Simulation summary

compound; space group; method; result
In6N2P3As; P3m1; MACE-MPA-0 (machine-learned potential); "unit cell volume 277.9 Å³; number of atoms in the cell 12; volume per atom 23.16 Å³"
SrBiSbO6; P312; r2SCAN; "unit-cell volume 137.5 Å³; number of formula units Z 1"
ScCoCsTe3; Cmcm; r2SCAN+rVV10; "unit-cell volume 785.3 Å³; number of formula units Z 4"
SnAl4SiTe2; I-4; PBEsol; "unit cell volume 448.9 Å³; number of formula units Z 2"
ordered Zn0.5Cd0.5As2; F222; PET-OMat-S (machine-learned potential); "unit cell volume 586.7 Å³; number of atoms in the cell 24"
B4NPAs2; P-4m2; AM05; "unit-cell volume 87.96 Å³; number of atoms in the cell 8"
CuYTeS; Pnma; r2SCAN+D4; "cell volume 387.5 Å³; number of atoms in the cell 16"
InSb3Se6; P21/m; r2SCAN+rVV10; "volume of the conventional unit cell 551.2 Å³; number of formula units Z 2; volume per atom 27.56 Å³"
baddeleyite-type NbNO; P21/c; r2SCAN; "unit-cell volume (Z = 4) 128.6 Å³; volume per atom 10.72 Å³"
WCs4SeO6; P3; PET-MAD-S 1.6 (machine-learned potential); "volume of the unit cell 318.1 Å³; number of atoms in the cell 12; volume per atom 26.51 Å³"
WMoC; P-3m1; r2SCAN+SOC; "unit cell volume 75.00 Å³; number of formula units Z 2"
Ag3Pt; Pm-3m; PET-OMat-S (machine-learned potential); "volume of the conventional unit cell 68.12 Å³; number of formula units Z 1"
Au3InO2; R-3m; PBE; cell volume V (hexagonal axes, 18 atoms) 368.8 Å³
ZrCs2Te3; P21/c; r2SCAN; "unit cell volume 1029 Å³; number of formula units Z 4; volume per atom 42.87 Å³"
Fe5Pt4; I4/mmm; r2SCAN; unit cell volume (18 atoms) 248.9 Å³
TiAs; P63/mmc; PET-OMat-S (machine-learned potential); "unit cell volume 139.6 Å³; number of formula units Z 4"
GaWCl6; F-43m; HSE06; "unit-cell volume (Z = 4) 933.8 Å³; volume per atom 29.18 Å³"
ZnHfF6; Fm-3m; PBEsol; "volume of the conventional unit cell 517.0 Å³; number of formula units Z 4"
BiPdSe; P213; PBEsol; volume of the unit cell (Z = 4) 265.2 Å³
ScSF; P4/nmm; r2SCAN+SOC; unit cell volume (6 atoms) 82.44 Å³
Al2Zn4MgBa; R-3m; r2SCAN; "unit cell volume (hexagonal axes, Z = 3) 498.7 Å³; volume per atom 20.78 Å³"
GaAs; -; PBE; "volume of the unit cell 189.8 Å³; number of atoms in the cell 8; volume per atom 23.73 Å³"
AlNa4Si7ON11; P31; r2SCAN; "cell volume V 763.9 Å³; number of atoms in the cell 72"
YB; R-3m; r2SCAN+D4; "conventional cell volume (hexagonal axes) 204.7 Å³; number of formula units Z 6; volume per atom 17.06 Å³"